* CdGaSbTe in R3m, no. 160: r²SCAN+rVV10, harmonic, at constant volume C_v (r2SCAN, harmonic, T = 298 K) 96.4 J/(mol K)